DFT results

crystal; space group; case; method; result
Gd0.125Lu0.875TaO4; P2/c, No. 13; chemically disordered alloy; r2SCAN; "average Lu–O nearest-neighbor distance 2.34 Å; average Gd–O nearest-neighbor distance 2.39 Å"
silver bismuth gallium sulfide Ag2BiGaS4; Pmn21, No. 31; -; r²SCAN shifted to the HSE06 gap+SOC; "calculated energy difference ΔE (absorption onset minus band gap) 0.29 eV; optical absorption edge at 10 μm⁻¹ (direct transitions only) 2.19 eV; ideal solar cell efficiency for a 0.5 μm thick absorber with direct absorption only 19.0 %"